Computed values

With SevenNet-l3i5 (machine-learned potential), we obtain for VCr2 in Fd-3m, cubic a conventional cell volume (24 atoms) of 296.7 Å³.
With PBEsol, we obtain for Mg3Y4Ga in P4/mmm, tetragonal a conventional cell volume (8 atoms) of 202.2 Å³.
Calculations on LaYSi4 in P6/mmm with r2SCAN yield a conventional cell volume (6 atoms) of 121.8 Å³ and a volume per atom of 20.30 Å³.
With optB86b-vdW, we obtain for LiPbCl3 in Pm, monoclinic a conventional cell volume (5 atoms) of 135.5 Å³ and a volume per atom of 27.10 Å³.
Calculations on SrAlGe in P63/mmc, hexagonal with PBEsol yield a conventional cell volume of 295.2 Å³ and a number of formula units Z of 4.
With PBE+D3, we obtain for Na6CdBr8 in Fm-3m a conventional cell volume of 1665 Å³ and a number of formula units Z of 4.
With r2SCAN, we obtain for barium zinc diphosphate (BaZnP2O7) in P-1, triclinic a conventional cell volume of 288.4 Å³, a number of atoms in the cell of 22 and a volume per atom of 13.11 Å³.
With HSE06, we obtain for BaGa2As2 in P21/c, monoclinic a conventional cell volume (20 atoms) of 520.8 Å³.
Calculations on Pt3Se2 in R32, rhombohedral with rev-vdW-DF2 yield a conventional cell volume (hexagonal axes, 15 atoms) of 287.4 Å³.
Calculations on Cs2SrGe2Se4 in C2/m with PBEsol yield a conventional cell volume (Z = 2) of 561.0 Å³ and a volume per atom of 31.17 Å³.
Calculations on K2PtS2 in Cmc21, orthorhombic with r2SCAN+D3(BJ)-ATM+SOC yield a conventional cell volume of 487.9 Å³ and a number of formula units Z of 4.
Calculations on Li3Bi7S12 in C2/m, monoclinic with r2SCAN yield a conventional cell volume of 1052 Å³ and a number of atoms in the cell of 44.
Calculations on Sr7PtSn8O24 in P4/mmm, tetragonal with r2SCANh yield a conventional cell volume of 517.2 Å³ and a number of formula units Z of 1.
Calculations on Mg5Ga3 in I4/mcm, tetragonal with r2SCAN yield a conventional cell volume (32 atoms) of 642.6 Å³.
Calculations on SrZrO3 in Pnma with PBE+D3 yield a conventional cell volume of 277.2 Å³ and a number of formula units Z of 4.
With HSE06, we obtain for LaY4 in Cmmm, orthorhombic a conventional cell volume of 346.8 Å³, a number of formula units Z of 2 and a volume per atom of 34.68 Å³.